Simulation summary

According to PET-OMAD-S (machine-learned potential), TiNbVW [F-43m] (-1.5% (001) biaxial strain) has a lowest ω_opt(Γ) (< 0 if imaginary) of 147.1 cm⁻¹.

At the DFT-r2SCAN level, KYSSe [R3m] shows a lowest ω_opt(Γ) (< 0 if imaginary) of 105.1 cm⁻¹.

At the DFT-PBEsol level, NaBO2 [I-42d] shows a lowest ω_opt(Γ) (< 0 if imaginary) of 164.2 cm⁻¹.

According to PET-OMAD-S (machine-learned potential), Sn4Zn2S3Se3 [P3m1] (in the unit cell of Hg4Zn2S3Se3) has a lowest ω_opt(Γ) (< 0 if imaginary) of -50.60 cm⁻¹.